Computed values

With r²SCAN, we obtain for RbB5C7N4 [P3m1, No. 156] a volume of the unit cell of 194.1 Å³ and a number of formula units Z of 1.
Calculations on C7H14Br2O3 [Pmn21] with r2SCAN+rVV10 yield a volume of the unit cell (Z = 2) of 528.8 Å³.
With GGA-PBE, we obtain for Ba3BPO7 [P63mc, No. 186] a volume of the unit cell (Z = 2) of 397.4 Å³.
Calculations on GeCl4 [C2/c, No. 15] with PET-MAD-S 1.6+D3(BJ) (machine-learned potential) yield a volume of the unit cell (20 atoms) of 586.1 Å³ and a volume per atom of 29.30 Å³.
With r2SCAN+rVV10, we obtain for AgTe [Pbca, No. 61] a volume of the unit cell of 432.5 Å³, a number of formula units Z of 8 and a volume per atom of 27.03 Å³.
With r2SCAN+U, we obtain for Mn2LiO4 [P4332, No. 212] a volume of the unit cell (56 atoms) of 564.5 Å³.
Calculations on Al3ScN4 [Pm-3m, No. 221] with PET-OMAD-S (machine-learned potential) yield a volume of the unit cell of 73.40 Å³ and a number of formula units Z of 1.
With r²SCAN, we obtain for WZnCdMgO6 [R3, No. 146] a volume of the unit cell (hexagonal axes) of 336.2 Å³ and a number of atoms in the cell of 30.
Calculations on rock-salt TlBr [Fm-3m, No. 225] with r²SCAN yield a volume of the unit cell of 298.8 Å³, a number of formula units Z of 4 and a volume per atom of 37.35 Å³.
Calculations on In9Ni4La11 [Cmmm, No. 65] with r²SCAN yield a volume of the unit cell of 1307 Å³ and a number of atoms in the cell of 48.
Calculations on WInN3 [P1, No. 1] with r²SCAN yield a volume of the unit cell (Z = 15) of 1480 Å³.
Calculations on TaNbN [P21/m] with GGA-PBEsol yield a volume of the unit cell of 79.98 Å³ and a number of atoms in the cell of 6.
With GGA-PBEsol, we obtain for Pt2Li [Fd-3m, No. 227] a volume of the unit cell of 396.7 Å³ and a number of atoms in the cell of 24.
With r²SCAN, we obtain for Sc2YLa3O6 [C2/m, No. 12] a volume of the unit cell of 479.3 Å³ and a number of formula units Z of 2.
Calculations on Co6FeMn [I4/mmm, No. 139] with PET-OMat-S (machine-learned potential) yield a volume of the unit cell of 164.0 Å³, a number of atoms in the cell of 16 and a volume per atom of 10.25 Å³.
With GGA-PBEsol, we obtain for GaYB2O6 [R-3, No. 148] a volume of the unit cell (hexagonal axes) of 302.8 Å³ and a number of formula units Z of 3.
With LDA, we obtain for Cu2BaSi2N [Fmmm, No. 69] a volume of the unit cell of 381.5 Å³, a number of atoms in the cell of 24 and a volume per atom of 15.90 Å³.
Calculations on EuSrAsI [R3m] with GGA-PBEsol yield a volume of the unit cell (hexagonal axes, Z = 3) of 390.8 Å³.
With TPSS, we obtain for Nb3Sb [Pm-3n, No. 223] a volume of the unit cell (Z = 2) of 147.7 Å³.
Calculations on Zr2TiZn [P42/mmc] with GGA-PBEsol yield a volume of the unit cell of 148.1 Å³ and a number of atoms in the cell of 8.
Calculations on Al3ZnBa [I-4m2, No. 119] with r²SCAN yield a volume of the unit cell (Z = 2) of 231.3 Å³.
With r²SCAN, we obtain for La2Ge5 [Cmmm, No. 65] a volume of the unit cell of 663.3 Å³, a number of atoms in the cell of 28 and a volume per atom of 23.69 Å³.
With r2SCAN+D3(BJ)-ATM, we obtain for Cu2GaAlTe4 [I-42m] a volume of the unit cell of 431.6 Å³ and a number of atoms in the cell of 16.
Calculations on ordered Sn0.5Si0.25Ge0.25O2 [Pmmm, No. 47] with r²SCAN yield a volume of the unit cell of 125.1 Å³ and a number of atoms in the cell of 12.
With GGA-PBEsol, we obtain for GaIn4P5 [I-4, No. 82] a volume of the unit cell of 484.4 Å³ and a number of formula units Z of 2.
With r²SCAN, we obtain for LiYCaS3 [C2/m, No. 12] a volume of the unit cell (24 atoms) of 509.3 Å³.
Calculations on spinel Cr2FeO4 with vdW-DF2 yield a volume of the unit cell (56 atoms) of 624.4 Å³.
Calculations on Zn5O4S [I-4, No. 82] with r²SCAN yield a volume of the unit cell of 260.8 Å³, a number of formula units Z of 2 and a volume per atom of 13.04 Å³.
With rMS-RPBEl, we obtain for CoVGe [P4/nmm, No. 129] a volume of the unit cell of 86.34 Å³, a number of atoms in the cell of 6 and a volume per atom of 14.39 Å³.
Calculations on SiC [P-6m2, No. 187] with LDA yield a volume of the unit cell (Z = 2) of 52.51 Å³.
With GGA-PBEsol, we obtain for ordered BaSr0.5Ca3.5Mg [I4mm, No. 107] a volume of the unit cell (24 atoms) of 985.2 Å³.
With LDA, we obtain for SnPbSe3 [R3m, No. 160] a volume of the unit cell (hexagonal axes) of 380.0 Å³ and a number of atoms in the cell of 15.